Simulation summary

Hg1 Mg4 S5 (space group C2/m) by r2SCAN+rVV10 → unit cell volume 376.2 Å³, number of formula units Z 2
Gd3 O1 Sc1 (space group Pm-3m) by SevenNet-0 (machine-learned potential) (remark: not the ground state) → unit cell volume (5 atoms) 119.4 Å³